Computed values

Crystal  Symmetry  Functional  Remark  Result
YCu$_{4}$O$_{8}$Cl  I4/mmm  DFT-r2SCAN  -  unit cell volume 374.1 Å³; number of formula units Z 2
BeZnTe2  Pmc21  mBEEF  -  unit-cell volume (8 atoms) 203.8 Å³
VPd$_{2}$Zn  P4/mmm  PET-OMAD-S (machine-learned potential)  -  cell volume (4 atoms) 54.78 Å³
Li$_{8}$Pb$_{3}$  R$\bar{3}$m  DFT-PBE  -  unit cell volume (hexagonal axes, Z = 3) 633.3 Å³
RbMgSb  P4/nmm  r2SCAN+rVV10  -  unit cell volume 200.6 Å³; number of formula units Z 2
Rb$_{2}$K$_{2}$CdP$_{2}$  R$\bar{3}$m  DFT-r2SCAN  -  unit cell volume (hexagonal axes, Z = 3) 805.1 Å³
MgCoPt$_{2}$  I4/mmm  DFT-r2SCAN  -  volume of the unit cell (8 atoms) 115.5 Å³; volume per atom 14.44 Å³
SrPtSb  P-6m2  DFT-PBEsol  -  cell volume 78.30 Å³; number of formula units Z 1
Zr2Ta4Mo2Si3Ge  C2  PET-OMAD-S (machine-learned potential)  -  unit cell volume 390.7 Å³; number of atoms in the cell 24
BaZn$_{2}$Ge$_{2}$  I4/mmm  DFT-r2SCAN  -  unit cell volume (Z = 2) 216.1 Å³
Cs$_{2}$TeCl$_{4}$Br$_{2}$  I4/mmm  PET-OMAD-S (machine-learned potential)  -  cell volume 594.7 Å³; number of atoms in the cell 18
CuPt-ordered Ga$_{2}$PAs  -  PET-OMAD-S (machine-learned potential)  -  unit cell volume (hexagonal axes) 256.5 Å³; number of formula units Z 3
Mo$_{2}$Si$_{3}$C$_{5}$  P3m1  MACE-MPA-0 (machine-learned potential)  -  unit cell volume (Z = 1) 114.2 Å³
NaZn$_{2}$  P6/mmm  revPBE  -  unit cell volume (Z = 1) 58.30 Å³
Na$_{2}$Ga$_{2}$GeS$_{6}$  Fdd2  DFT-r2SCAN  -  unit cell volume 2089 Å³; number of atoms in the cell 88; volume per atom 23.74 Å³
V$_{3}$Te$_{2}$  I4/mmm  r2SCAN+rVV10  -  unit cell volume (Z = 2) 198.3 Å³
In2NP  R-3m  DFT-PBEsol  -  unit-cell volume (hexagonal axes) 196.3 Å³; number of formula units Z 3
Ga$_{2}$SeS  P6$_{3}$mc  PBE+D3(BJ)  -  unit cell volume 183.9 Å³; number of formula units Z 2
YSc3Al2N6  Cm  PET-MAD-S 1.6 (machine-learned potential)  -  unit cell volume 273.1 Å³; number of formula units Z 2; volume per atom 11.38 Å³
CoAuAgGa  P4mm  PET-OMat-S (machine-learned potential)  -  volume of the unit cell 61.00 Å³; number of formula units Z 1
ordered Ge$_{0.5}$Si$_{0.5}$CrTe$_{3}$  R3  MACE-MPA-0+D3(BJ) (machine-learned potential)  -  unit cell volume (hexagonal axes) 804.3 Å³; number of atoms in the cell 30
ZrTaNbN$_{3}$  Cm  MACE-MPA-0 (machine-learned potential)  -  unit-cell volume (24 atoms) 269.6 Å³; volume per atom 11.24 Å³
Sb$_{2}$Te$_{3}$  R$\bar{3}$c  PET-MAD-S 1.6 (machine-learned potential)  -  volume of the unit cell (hexagonal axes) 1096 Å³; number of atoms in the cell 30; volume per atom 36.55 Å³
rock-salt RbF  Fm$\bar{3}$m  DFT-PBE  -  unit cell volume 189.6 Å³; number of formula units Z 4
BaB$_{2}$O$_{3}$F$_{2}$  P2$_{1}$  DFT-PBE  -  unit cell volume (16 atoms) 181.0 Å³; volume per atom 11.31 Å³
Sc5Si4N5  P4/mmm  DFT-r2SCAN  -  conventional cell volume (Z = 1) 176.3 Å³
Hg$_{3}$Te$_{2}$Cl$_{2}$  I2$_{1}$3  DFT-HSE06  -  unit cell volume (Z = 4) 877.8 Å³
InGa$_{2}$PSb$_{2}$  I$\bar{4}$m2  DFT (LDA)  -  unit cell volume 320.5 Å³; number of atoms in the cell 12; volume per atom 26.71 Å³
Si$_{2}$Sb$_{2}$Te  Cmc2$_{1}$  r2SCAN+rVV10  -  unit cell volume 587.6 Å³; number of formula units Z 4; volume per atom 29.38 Å³
Tl2FeSe2  Ibam  HISS  not the ground state  unit cell volume 582.0 Å³; number of formula units Z 4
La$_{2}$AsTe  P4/mmm  DFT-PBE  -  conventional cell volume 127.5 Å³; number of formula units Z 1; volume per atom 31.88 Å³
Fe$_{2}$P  P$\bar{6}$2m  optB86b-vdW  -  volume of the conventional unit cell 98.37 Å³; number of atoms in the cell 9; volume per atom 10.93 Å³